Computed values

AgCuSc2O4 [P-6m2] by DFT-r2SCAN => electron DOS effective mass 1.2 m₀, effective density of states in the conduction band at 300 K 3.3e+19 cm⁻³, spacing of the two lowest CBs 1.38 eV, mh 3.8 m₀, valence-band density-of-states effective mass 9.6 m₀, effective density of states in the valence band at 300 K 7.5e+20 cm⁻³
NaPb2InCl8 [P2/m] by r²SCAN+rVV10 => electron DOS effective mass 3.2 m₀, effective density of states in the conduction band at 300 K 1.5e+20 cm⁻³, spacing of the two lowest CBs 1.19 eV, mh 1.0 m₀, valence-band density-of-states effective mass 1.3 m₀, effective density of states in the valence band at 300 K 3.8e+19 cm⁻³
monoclinic C10H14N2O6S2 [P21/c] by r²SCAN+rVV10 => electron DOS effective mass 4.8 m₀, effective density of states in the conduction band at 300 K 2.6e+20 cm⁻³, spacing of the two lowest CBs 0.00 eV, mh 3.4 m₀, valence-band density-of-states effective mass 3.9 m₀, effective density of states in the valence band at 300 K 1.9e+20 cm⁻³
monoclinic O7Si2Ti2 [C2/m] by r²SCAN+U => electron DOS effective mass 7.6 m₀, effective density of states in the conduction band at 300 K 5.2e+20 cm⁻³, separation between the lowest conduction band and the next one of the same spin 0.06 eV, mh 19 m₀, valence-band density-of-states effective mass 22 m₀, effective density of states in the valence band at 300 K 2.5e+21 cm⁻³
triclinic Cu9La20O40 [P-1] by DFT-r2SCAN => electron DOS effective mass 6.6 m₀, effective density of states in the conduction band at 300 K 4.3e+20 cm⁻³, separation between the lowest conduction band and the next one of the same spin 0.00 eV, mh 6.9 m₀, valence-band density-of-states effective mass 8.2 m₀, effective density of states in the valence band at 300 K 5.9e+20 cm⁻³
monoclinic C2S (Ca2SiO4) [P21/m] by DFT-r2SCAN => electron DOS effective mass 0.57 m₀, effective density of states in the conduction band at 300 K 1.1e+19 cm⁻³, spacing of the two lowest CBs 1.16 eV, mh 2.9 m₀, valence-band density-of-states effective mass 6.0 m₀, effective density of states in the valence band at 300 K 3.7e+20 cm⁻³
rhombohedral AgBr6Ca2Tl [R3] by r²SCAN+rVV10 => electron DOS effective mass 0.99 m₀, effective density of states in the conduction band at 300 K 2.5e+19 cm⁻³, spacing of the two lowest CBs 1.04 eV, mh 4.2 m₀, valence-band density-of-states effective mass 9.7 m₀, effective density of states in the valence band at 300 K 7.5e+20 cm⁻³
rhombohedral Ce3Rb3Se8Zr [R-3m] by r²SCAN+rVV10 => electron DOS effective mass 0.63 m₀, effective density of states in the conduction band at 300 K 1.3e+19 cm⁻³, separation between the lowest conduction band and the next one of the same spin 0.20 eV, E_CBM(opposite spin) − E_CBM 0.08 eV, valence-band density-of-states effective mass 23 m₀, effective density of states in the valence band at 300 K 2.7e+21 cm⁻³
AcIBrF [R3m] by r²SCAN+rVV10 => electron DOS effective mass 0.77 m₀, effective density of states in the conduction band at 300 K 1.7e+19 cm⁻³, spacing of the two lowest CBs 1.47 eV, mh 1.9 m₀, valence-band density-of-states effective mass 3.9 m₀, effective density of states in the valence band at 300 K 2e+20 cm⁻³
K7BaLu2B15O30 [R32] by DFT-r2SCAN => electron DOS effective mass 0.63 m₀, effective density of states in the conduction band at 300 K 1.3e+19 cm⁻³, spacing of the two lowest CBs 0.94 eV, mh 5.0 m₀, valence-band density-of-states effective mass 10 m₀, effective density of states in the valence band at 300 K 8e+20 cm⁻³
tetragonal Cl2F4Rb2Rh [I4/mmm] by DFT-r2SCAN => electron DOS effective mass 9.1 m₀, effective density of states in the conduction band at 300 K 6.9e+20 cm⁻³, separation between the lowest conduction band and the next one of the same spin 1.90 eV, E_CBM(opposite spin) − E_CBM 1.47 eV, mh 3.6 m₀, valence-band density-of-states effective mass 4.0 m₀
monoclinic titanium(III) borate (TiBO3) [C2/c] by r²SCAN+U => electron DOS effective mass 4.5 m₀, effective density of states in the conduction band at 300 K 2.4e+20 cm⁻³, separation between the lowest conduction band and the next one of the same spin 0.06 eV, E_CBM(opposite spin) − E_CBM 0.52 eV, mh 4.5 m₀, valence-band density-of-states effective mass 4.3 m₀
tetragonal Cs2Cu2S4Ti [P42/mcm] by r²SCAN+rVV10 => electron DOS effective mass 0.86 m₀, effective density of states in the conduction band at 300 K 2e+19 cm⁻³, spacing of the two lowest CBs 0.03 eV, mh 1.8 m₀, valence-band density-of-states effective mass 2.4 m₀, effective density of states in the valence band at 300 K 9.4e+19 cm⁻³
orthorhombic AlInSe5Sr2 [Cmc21] by r²SCAN+rVV10 => electron DOS effective mass 0.33 m₀, effective density of states in the conduction band at 300 K 4.7e+18 cm⁻³, spacing of the two lowest CBs 0.27 eV, mh 1.8 m₀, valence-band density-of-states effective mass 2.7 m₀, effective density of states in the valence band at 300 K 1.1e+20 cm⁻³
Cs3Ca2SnCl9 [P-3m1] by r²SCAN+rVV10 => electron DOS effective mass 0.98 m₀, effective density of states in the conduction band at 300 K 2.4e+19 cm⁻³, spacing of the two lowest CBs 0.12 eV, mh 6.5 m₀, valence-band density-of-states effective mass 11 m₀, effective density of states in the valence band at 300 K 8.8e+20 cm⁻³
monoclinic Cu3O11V2 [C2/m] by DFT-r2SCAN => electron DOS effective mass 4.5 m₀, effective density of states in the conduction band at 300 K 2.4e+20 cm⁻³, separation between the lowest conduction band and the next one of the same spin 0.00 eV, E_CBM(opposite spin) − E_CBM 0.01 eV, mh 4.8 m₀, valence-band density-of-states effective mass 5.9 m₀